DFT results

Task: estimate the r²SCAN+rVV10 result for rhombohedral CuPCl in R-3m, No. 166.
Answer: atomic volume 19 A^3/atom